[DFT-PBEsol] C14 ScFe2 (P63/mmc): local spin moment on Sc = 0.28 μ_B, local spin moment on Fe = 1.47 μ_B
[DFT-PBEsol] Cs2Rh2PtGe3 (Cmcm): modulus of elasticity in shear = 16 GPa, tensile modulus = 43 GPa